cubic Ag3Zn in Pm-3m | DFT-LDA | calculated band gap 0.00 eV
Cs2PbBrCl3 in I4mm | HSE06 hybrid DFT | calculated band gap 3.26 eV
monoclinic SrO2 in C2/c | evGW0@r2SCAN | calculated band gap 6.50 eV
BaSrCo2Ga2Sn4 in Amm2 | rVV10 | calculated band gap 0.00 eV
orthorhombic K2ZrS4 in Pbca | r2SCAN+rVV10 | calculated band gap 2.22 eV
trigonal ordered Cs1.5Na1.5Sb in P3m1 | r2SCAN meta-GGA | calculated band gap 0.48 eV
monoclinic Ca5SnSe6 in C2/m | HSE06 hybrid DFT | calculated band gap 2.54 eV
tetragonal K3SeF7 in P4/mbm | HSE06 hybrid DFT | calculated band gap 5.58 eV
monoclinic PrTaO4 in P2_1/c | GW (G0W0@r2SCAN) (remark: 4f levels left out) | calculated band gap 5.61 eV
monoclinic Zr8C3O2 in C2/m | r2SCAN meta-GGA | calculated band gap 0.00 eV
pyrite-type MgF2, pressurized to 4 GPa | DD-r2SCANH | calculated band gap 13.54 eV [measured: MgF2 (P42/mnm) at ambient pressure: band gap 12.0 eV]
trigonal BeCdHgTe3 in P3m1 | HSE03 | calculated band gap 1.17 eV